{"compound": "Rb₃CePu₂Se₆", "space_group": "C2/m, #12", "method": "r2SCAN+rVV10 shifted to the HSE06 gap", "theoretical offset of the absorption onset above the band gap [eV]": 0.27, "direct absorption edge (α = 10 μm⁻¹) [eV]": 3.62, "direct contribution to the absorption coefficient at 589 nm [per μm]": 0.00, "theoretical maximum power conversion efficiency of a 0.5 μm thick solar cell from direct absorption [%]": 7.7}
{"compound": "CsPbCuS₂", "space_group": "P2/c, #13", "method": "r2SCAN+rVV10 shifted to the HSE06 gap", "theoretical offset of the absorption onset above the band gap [eV]": 0.78, "direct absorption edge (α = 10 μm⁻¹) [eV]": 2.80, "direct contribution to the absorption coefficient at 589 nm [per μm]": 0.26, "theoretical maximum power conversion efficiency of a 0.5 μm thick solar cell from direct absorption [%]": 11.9}
{"compound": "Ag₉BS₆", "space_group": "P1, #1", "method": "r2SCAN shifted to the HSE06 gap", "theoretical offset of the absorption onset above the band gap [eV]": 0.10, "direct absorption edge (α = 10 μm⁻¹) [eV]": 2.48, "direct contribution to the absorption coefficient at 589 nm [per μm]": 6.7, "theoretical maximum power conversion efficiency of a 0.5 μm thick solar cell from direct absorption [%]": 29.9}
{"compound": "Mg₂Al₂Se₄S", "space_group": "P3̄m1, #164", "method": "r2SCAN+rVV10 shifted to the HSE06 gap", "theoretical offset of the absorption onset above the band gap [eV]": 1.01, "direct absorption edge (α = 10 μm⁻¹) [eV]": 4.36, "direct contribution to the absorption coefficient at 589 nm [per μm]": 0.00, "theoretical maximum power conversion efficiency of a 0.5 μm thick solar cell from direct absorption [%]": 4.6}
{"compound": "GeRuSe", "space_group": "Pmn2₁, #31", "method": "r2SCAN shifted to the HSE06 gap", "theoretical offset of the absorption onset above the band gap [eV]": 0.35, "direct absorption edge (α = 10 μm⁻¹) [eV]": 1.85, "direct contribution to the absorption coefficient at 589 nm [per μm]": 26, "theoretical maximum power conversion efficiency of a 0.5 μm thick solar cell from direct absorption [%]": 22.5}
{"compound": "Rb₂CuVCl₆", "space_group": "P3̄m1, #164", "method": "r2SCAN+U+rVV10 shifted to the HSE06 gap", "theoretical offset of the absorption onset above the band gap [eV]": 0.07, "direct contribution to the absorption coefficient at 589 nm [per μm]": 6.9, "theoretical maximum power conversion efficiency of a 0.5 μm thick solar cell from direct absorption [%]": 20.7}
{"compound": "La₂(CN₂)NI", "space_group": "Cmmm, #65", "method": "r2SCAN shifted to the HSE06 gap", "theoretical offset of the absorption onset above the band gap [eV]": 0.76, "direct absorption edge (α = 10 μm⁻¹) [eV]": 4.02, "direct contribution to the absorption coefficient at 589 nm [per μm]": 0.00, "theoretical maximum power conversion efficiency of a 0.5 μm thick solar cell from direct absorption [%]": 1.8}
{"compound": "Rb₂Ga₂As₂O", "space_group": "C2/m, #12", "method": "r2SCAN+rVV10 shifted to the HSE06 gap", "theoretical offset of the absorption onset above the band gap [eV]": 0.36, "direct absorption edge (α = 10 μm⁻¹) [eV]": 2.84, "direct contribution to the absorption coefficient at 589 nm [per μm]": 1.5, "theoretical maximum power conversion efficiency of a 0.5 μm thick solar cell from direct absorption [%]": 18.2}
{"compound": "SrHgGeSe₄", "space_group": "Ama2, #40", "method": "r2SCAN+rVV10 shifted to the HSE06 gap", "theoretical offset of the absorption onset above the band gap [eV]": 0.60, "direct absorption edge (α = 10 μm⁻¹) [eV]": 2.93, "direct contribution to the absorption coefficient at 589 nm [per μm]": 0.00, "theoretical maximum power conversion efficiency of a 0.5 μm thick solar cell from direct absorption [%]": 10.2}
{"compound": "CaEu₃Nb₂O₉", "space_group": "P3̄m1, #164", "method": "r2SCAN shifted to the HSE06 gap", "theoretical offset of the absorption onset above the band gap [eV]": 0.00, "direct absorption edge (α = 10 μm⁻¹) [eV]": 2.12, "direct contribution to the absorption coefficient at 589 nm [per μm]": 9.3, "theoretical maximum power conversion efficiency of a 0.5 μm thick solar cell from direct absorption [%]": 28.3}
{"compound": "La₂NiOsO₆", "space_group": "R3̄, #148", "method": "r2SCAN+U shifted to the HSE06 gap", "theoretical offset of the absorption onset above the band gap [eV]": 0.22, "direct absorption edge (α = 10 μm⁻¹) [eV]": 1.99, "direct contribution to the absorption coefficient at 589 nm [per μm]": 25, "theoretical maximum power conversion efficiency of a 0.5 μm thick solar cell from direct absorption [%]": 11.6}
{"compound": "Li3ZrV2Se6", "space_group": "C2/m", "method": "r2SCAN shifted to the HSE06 gap", "theoretical offset of the absorption onset above the band gap [eV]": 0.11, "direct absorption edge (α = 10 μm⁻¹) [eV]": 1.38, "direct contribution to the absorption coefficient at 589 nm [per μm]": 0.47, "theoretical maximum power conversion efficiency of a 0.5 μm thick solar cell from direct absorption [%]": 26.4}